Computed values

formula & symmetry & functional & result \\
\hline
PdCu5Y2Ba4O14 & Fmmm & r2SCAN meta-GGA & energy above the convex hull 20 meV per atom; E_coh 5.11 eV/atom; electronic density of states at the Fermi level N(E_F) 0.25 per eV per atom; unrenormalised electronic heat capacity coefficient 15.3 mJ/(mol K²); ρ_calc 6.56 g/cm³ \\
Sn3Pd12Cr & P4/mmm & r2SCAN meta-GGA & energy above the convex hull 15 meV per atom; E_coh 4.30 eV/atom; electronic density of states at the Fermi level N(E_F) 0.55 per eV per atom; unrenormalised electronic heat capacity coefficient 20.6 mJ/(mol K²); ρ_calc 11.13 g/cm³; SOC-corrected formation energy -0.395 eV/atom \\
SnAuRh2 & Fm-3m & r2SCAN meta-GGA & energy above the convex hull 38 meV per atom; E_coh 4.63 eV/atom; electronic density of states at the Fermi level N(E_F) 0.31 per eV per atom; unrenormalised electronic heat capacity coefficient 2.92 mJ/(mol K²); ρ_calc 13.48 g/cm³; SOC-corrected formation energy -0.246 eV/atom \\
Rh2Ba5 & C2/c & r2SCAN meta-GGA & energy above the convex hull 44 meV per atom; E_coh 3.19 eV/atom; electronic density of states at the Fermi level N(E_F) 0.68 per eV per atom; unrenormalised electronic heat capacity coefficient 11.27 mJ/(mol K²); ρ_calc 5.41 g/cm³ \\